Simulation summary

formula & space group & system & theory & remark & result \\
\hline
zinc-blende SiGe & - & hydrogen-oxygen pair (H$_{i}$–O$_{i}$), long-range-ordered alloy & HSE06 & shallow levels aren't counted & highest thermodynamically stable charge state 1 e; lowest stable charge state -1 e \\
NH4CsF2 & Pnma & - & r2SCAN & - & bulk-to-shear modulus ratio 2.15; longitudinal sound velocity 3.06 km/s; sound velocity v$_{T}$ (shear mode) 1.64 km/s; mean acoustic wave velocity 1.83 km/s; Debye temperature θ$_{D}$ 234 K; minimum lattice thermal conductivity 0.65 W/(m K) \\
trigonal Cr$_{3}$Te$_{2}$Se$_{2}$ & P$\bar{3}$m1 & - & r²SCAN+rVV10 & - & calculated density 6.04 g cm⁻³; decomposition energy (negative if stable) 58 meV per atom; cohesive energy per atom 3.66 eV/atom; DOS(E$_{F}$) 0.36 per eV per atom \\
tetragonal PtSe & P4$_{2}$/mmc & mobile electrons & r²SCAN + spin-orbit coupling & The undoped crystal's own electrons and holes change the coefficient by 10 μV/K or more up to 10¹⁸ per cm³ at 300 K, up to 10¹⁹ at 600 K and up to 10²⁰ at 900 K, and the second set's often at heavier doping and lower temperature too. Those values, of which some even have their sign reversed, hang on the gap, and on giving electrons and holes the same relaxation time. r2SCAN usually makes a gap too narrow. HSE06 gives these bands a gap of 1.07 eV & maximum power factor per unit relaxation time (PF/τ) at 300 K 5.7 ×10¹⁰ W/(m K² s); maximum power factor per unit relaxation time (PF/τ) at 600 K 20 ×10¹⁰ W/(m K² s); maximum power factor per unit relaxation time (PF/τ) at 900 K 41 ×10¹⁰ W/(m K² s) \\